{"formula": "trigonal gallium(III) sulfide", "sg": "#164", "xc": "DFT (LDA)", "unit cell volume [Å³]": 91.22, "number of formula units Z": 1}
{"formula": "trigonal Ga2Au2ScCa", "sg": "#164", "xc": "DFT (PBEsol)", "unit cell volume (6 atoms) [Å³]": 117.6}
{"formula": "Zr4PdAl", "sg": "I422", "xc": "r²SCAN+rVV10", "unit cell volume (Z = 2) [Å³]": 243.6}
{"formula": "cubic dipotassium molybdate", "sg": "#227", "xc": "PET-OMAD-S (machine-learned potential)", "unit cell volume (56 atoms) [Å³]": 966.9}
{"formula": "monoclinic silicon diselenide", "sg": "#5", "xc": "PBE+D3", "unit cell volume [Å³]": 743.5, "number of atoms in the cell": 24}
{"formula": "rhombohedral lithium bismuthate", "sg": "#167", "xc": "DFT (PBE)", "unit cell volume (hexagonal axes, Z = 6) [Å³]": 375.8}
{"formula": "triclinic Sn2HgCdAg4S4Se4", "sg": "#1", "xc": "hybrid DFT (HSE06)", "unit cell volume [Å³]": 423.5, "number of atoms in the cell": 16}
{"formula": "monoclinic Cd6Mg4Se3STe6", "sg": "#5", "xc": "DFT (r2SCAN)", "unit cell volume [Å³]": 1263, "number of atoms in the cell": 40, "volume per atom [Å³]": 31.58}